Computed values

At the DFT (r2SCAN) level, BeSiP2 in P-4m2 shows a net magnetic moment of 0.00 μB/formula unit. At the DFT-PBEsol level, Y2CrN3 in C2/m shows a magnetic moment of 0.00 μB/formula unit. According to DFT (r2SCAN), Ba3Sn2RuO9 in P-3m1 (remark: another spin order may be lower) has a net moment of 2.00 μB/formula unit. According to DFT-PBE, Mg6Cu16Si7-type Hf6Ni16Ge7 has a total magnetic moment per formula unit of 0.00 μB. According to hybrid DFT (HSE06), Cs2MgCoAg2S4 in C222 (remark: another spin order may be lower) has a M_tot of 3.0 μB per formula unit. At the DFT (r2SCAN) level, Nb2CH in P3m1 shows a total spin moment of 0.00 μB per formula unit. At the DFT (r2SCAN) level, LiOsF6 in R-3 shows a total magnetic moment of 0.00 μB per formula unit. According to PBE+U, melilite-type Eu2MnSi2O7 has a magnetic moment of 9.0 μB per formula unit. At the DFT (r2SCAN) level, PaMnB2 in Pnma shows a magnetic moment of 0.00 μB/formula unit. According to r2SCAN+rVV10, Li2NpPuBr8 in P-1 has a net moment of 9.0 μB/formula unit. At the vdW-DF2 level, BaFe2Se3 in Pnma (remark: in its own antiferromagnetic order) shows a magnetic moment per formula unit of 0.00 μB. At the r2SCAN+rVV10 level, CrB31N32 in Imm2 (remark: the magnetic order is undecided) shows a M_tot of 3.00 μB per formula unit. At the DFT (r2SCAN) level, Na4IrO4 in I4/m (remark: other calculations of this phase find no net moment) shows a net magnetic moment of 1.00 μB/formula unit. According to DFT-PBEsol, Co4GaGe3 in R3 has a total spin moment of 1.00 μB per formula unit. According to DFT (r2SCAN), WMoO6 in P21/c has a net magnetic moment of 0.00 μB per formula unit. At the DFT (r2SCAN) level, BaTa2O6 in P-31m shows a total spin moment of 0.00 μB per formula unit.